compound & symmetry & theory & result \\
\hline
Sc$_{4}$CP$_{2}$ & No. 55 & GGA-PBEsol & unit-cell volume (14 atoms) 243.3 Å³ \\
Mn$_{3}$RhS$_{6}$ & No. 148 & r2SCAN meta-GGA & conventional cell volume (hexagonal axes, Z = 3) 523.8 Å³ \\
SnPtS2Se2 & Imm2 & GGA-PBEsol & unit cell volume 575.2 Å³; number of formula units Z 4 \\
SnBi$_{3}$ & No. 25 & HSEsol & unit cell volume 124.8 Å³; number of atoms in the cell 4 \\
Mg$_{2}$Pt$_{5}$Au & No. 55 & r2SCAN meta-GGA & unit cell volume 247.5 Å³; number of atoms in the cell 16 \\
Cs2RbKS2 & P-4m2 & SCAN+rVV10 & conventional cell volume 241.8 Å³; number of atoms in the cell 6 \\
Si$_{3}$O$_{4}$ & No. 14 & r2SCAN+rVV10 & cell volume V 133.6 Å³; number of atoms in the cell 14 \\
WMoIrAg & No. 25 & r2SCAN meta-GGA & volume of the conventional unit cell (8 atoms) 124.2 Å³; volume per atom 15.52 Å³ \\
Sc3Se2S2 & C2/m & r2SCAN+rVV10 & unit-cell volume (14 atoms) 299.9 Å³; volume per atom 21.42 Å³ \\
ZrLiSi & No. 187 & DFT-LDA & unit cell volume (3 atoms) 46.14 Å³ \\
GaAlNAs & No. 25 & DFT-LDA & cell volume V (Z = 1) 62.73 Å³ \\
SrCaZrTiO$_{6}$ & No. 112 & MACE-MPA-0 (machine-learned potential) & cell volume 258.8 Å³; number of formula units Z 2 \\